Calculated properties

| Compound | Space group | Method | Result |
|---|---|---|---|
| ordered MgIn0.5Al0.5 | R-3m | DFT-r2SCAN | imaginary part of the interband dielectric function at 3 eV 6.5; imaginary part of the interband dielectric function at 5 eV 1.1 |
| rock-salt GeSe | Fm-3m | DFT-r2SCAN | imaginary part of the interband dielectric function at 0.5 eV 9.1; imaginary part of the interband dielectric function at 0.75 eV 16; imaginary part of the interband dielectric function at 1 eV 26; imaginary part of the interband dielectric function at 1.25 eV 44; imaginary part of the interband dielectric function at 1.5 eV 54; imaginary part of the interband dielectric function at 2 eV 72 |
| Sc3Zn2Ga | P4/mmm | DFT-r2SCAN | imaginary part of the interband dielectric function at 3 eV 14; imaginary part of the interband dielectric function at 5 eV 8.0 |
| intermetallic Sr3Ag3Al8 | Immm | DFT-r2SCAN | imaginary part of the interband dielectric function at 3 eV 16; imaginary part of the interband dielectric function at 5 eV 3.8 |
| intermetallic Sc2Pd3Cu2 | C2/m | DFT-r2SCAN | imaginary part of the interband dielectric function at 3 eV 15; imaginary part of the interband dielectric function at 5 eV 8.5 |
| YScPdAg | P4mm | DFT-r2SCAN | imaginary part of the interband dielectric function at 3 eV 5.0; imaginary part of the interband dielectric function at 5 eV 7.7 |
| intermetallic NiIr2Pt | Pmm2 | DFT-r2SCAN | imaginary part of the interband dielectric function at 0.5 eV 156; imaginary part of the interband dielectric function at 0.75 eV 133; imaginary part of the interband dielectric function at 1 eV 98; imaginary part of the interband dielectric function at 1.25 eV 77; imaginary part of the interband dielectric function at 1.5 eV 54; imaginary part of the interband dielectric function at 2 eV 33 |
| Pd6Bi2P | Fm-3m | DFT-r2SCAN | imaginary part of the interband dielectric function at 0.5 eV 58; imaginary part of the interband dielectric function at 0.75 eV 64; imaginary part of the interband dielectric function at 1 eV 47; imaginary part of the interband dielectric function at 1.25 eV 39; imaginary part of the interband dielectric function at 1.5 eV 27; imaginary part of the interband dielectric function at 2 eV 24 |
| hafnium palladium carbide (Hf3PdC) | Cmcm | DFT-r2SCAN | imaginary part of the interband dielectric function at 0.5 eV 64; imaginary part of the interband dielectric function at 0.75 eV 46; imaginary part of the interband dielectric function at 1 eV 33; imaginary part of the interband dielectric function at 1.25 eV 32; imaginary part of the interband dielectric function at 1.5 eV 27; imaginary part of the interband dielectric function at 2 eV 18 |
| Sc3Pt4Ge4 | Immm | DFT-r2SCAN | imaginary part of the interband dielectric function at 3 eV 18; imaginary part of the interband dielectric function at 5 eV 9.6 |
| intermetallic Mg3Pt3In | R-3m | DFT-r2SCAN | imaginary part of the interband dielectric function at 3 eV 8.3; imaginary part of the interband dielectric function at 5 eV 4.6 |
| TiSe | P21/m | r2SCAN+rVV10 | imaginary part of the interband dielectric function at 0.5 eV 74; imaginary part of the interband dielectric function at 0.75 eV 23; imaginary part of the interband dielectric function at 1 eV 14; imaginary part of the interband dielectric function at 1.25 eV 14; imaginary part of the interband dielectric function at 1.5 eV 15; imaginary part of the interband dielectric function at 2 eV 14 |
| intermetallic BaSrCuZn | R3m | r2SCAN+rVV10 | imaginary part of the interband dielectric function at 3 eV 2.6; imaginary part of the interband dielectric function at 5 eV 2.2 |
| intermetallic SrAu2Ga2Sn | P-3m1 | DFT-r2SCAN | imaginary part of the interband dielectric function at 3 eV 8.5; imaginary part of the interband dielectric function at 5 eV 4.2 |
| neodymium osmium boride (NdOs2B2) | Fddd | DFT-r2SCAN | imaginary part of the interband dielectric function at 3 eV 13; imaginary part of the interband dielectric function at 5 eV 9.2 |
| intermetallic MgPd2Cu | I4/mmm | DFT-r2SCAN | imaginary part of the interband dielectric function at 3 eV 9.6; imaginary part of the interband dielectric function at 5 eV 5.6 |
| CuLaBN | P4/nmm | DFT-r2SCAN | imaginary part of the interband dielectric function at 3 eV 5.3; imaginary part of the interband dielectric function at 5 eV 5.6 |
| intermetallic Sc4VRu5 | P4/mmm | DFT-r2SCAN | imaginary part of the interband dielectric function at 3 eV 18; imaginary part of the interband dielectric function at 5 eV 13 |
| barium palladium oxide (BaPd3O4) | Pm-3n | DFT-r2SCAN | imaginary part of the interband dielectric function at 0.5 eV 18; imaginary part of the interband dielectric function at 0.75 eV 11; imaginary part of the interband dielectric function at 1 eV 20; imaginary part of the interband dielectric function at 1.25 eV 14; imaginary part of the interband dielectric function at 1.5 eV 16; imaginary part of the interband dielectric function at 2 eV 7.4 |
| LaNiPdGa2 | P4/nmm | DFT-r2SCAN | imaginary part of the interband dielectric function at 3 eV 9.0; imaginary part of the interband dielectric function at 5 eV 5.9 |
| intermetallic Ca2RhSn6 | Amm2 | DFT-r2SCAN | imaginary part of the interband dielectric function at 0.5 eV 58; imaginary part of the interband dielectric function at 0.75 eV 45; imaginary part of the interband dielectric function at 1 eV 40; imaginary part of the interband dielectric function at 1.25 eV 24; imaginary part of the interband dielectric function at 1.5 eV 19; imaginary part of the interband dielectric function at 2 eV 15 |
| intermetallic Y4PtIn3 | P4/mmm | DFT-r2SCAN | imaginary part of the interband dielectric function at 0.5 eV 36; imaginary part of the interband dielectric function at 0.75 eV 47; imaginary part of the interband dielectric function at 1 eV 32; imaginary part of the interband dielectric function at 1.25 eV 25; imaginary part of the interband dielectric function at 1.5 eV 20; imaginary part of the interband dielectric function at 2 eV 18 |
| calcium tantalum boride (CaTaB4) | P6/mmm | DFT-r2SCAN | imaginary part of the interband dielectric function at 3 eV 12; imaginary part of the interband dielectric function at 5 eV 10 |
| Ag3ZnIn2 | C2/c | DFT-r2SCAN | imaginary part of the interband dielectric function at 3 eV 8.7; imaginary part of the interband dielectric function at 5 eV 2.3 |
| CaScCu2Si2 | P-3m1 | DFT-r2SCAN | imaginary part of the interband dielectric function at 3 eV 9.9; imaginary part of the interband dielectric function at 5 eV 8.8 |
| intermetallic LuAu3 | Pmmn | DFT-r2SCAN | imaginary part of the interband dielectric function at 0.5 eV 66; imaginary part of the interband dielectric function at 0.75 eV 62; imaginary part of the interband dielectric function at 1 eV 30; imaginary part of the interband dielectric function at 1.25 eV 22; imaginary part of the interband dielectric function at 1.5 eV 17; imaginary part of the interband dielectric function at 2 eV 15 |
| palladium platinum antimonide (Pd5PtSb2) | Pbam | DFT-r2SCAN | imaginary part of the interband dielectric function at 0.5 eV 39; imaginary part of the interband dielectric function at 0.75 eV 19; imaginary part of the interband dielectric function at 1 eV 15; imaginary part of the interband dielectric function at 1.25 eV 13; imaginary part of the interband dielectric function at 1.5 eV 22; imaginary part of the interband dielectric function at 2 eV 39 |
| radium silver oxide (Ra2AgO3) | Immm | DFT-r2SCAN | imaginary part of the interband dielectric function at 3 eV 1.7; imaginary part of the interband dielectric function at 5 eV 1.9 |
| intermetallic SrAg10Ga2 | Fmmm | DFT-r2SCAN | imaginary part of the interband dielectric function at 0.5 eV 108; imaginary part of the interband dielectric function at 0.75 eV 78; imaginary part of the interband dielectric function at 1 eV 52; imaginary part of the interband dielectric function at 1.25 eV 28; imaginary part of the interband dielectric function at 1.5 eV 22; imaginary part of the interband dielectric function at 2 eV 9.7 |
| NbRu2Pd | P4/mmm | DFT-r2SCAN | imaginary part of the interband dielectric function at 3 eV 28; imaginary part of the interband dielectric function at 5 eV 8.5 |
| Au2Ge2Bi | I4/mmm | DFT-r2SCAN | imaginary part of the interband dielectric function at 3 eV 11; imaginary part of the interband dielectric function at 5 eV 5.7 |
| TiW2AlC2 | P63/mmc | DFT-r2SCAN | imaginary part of the interband dielectric function at 0.5 eV 39; imaginary part of the interband dielectric function at 0.75 eV 21; imaginary part of the interband dielectric function at 1 eV 24; imaginary part of the interband dielectric function at 1.25 eV 23; imaginary part of the interband dielectric function at 1.5 eV 20; imaginary part of the interband dielectric function at 2 eV 19 |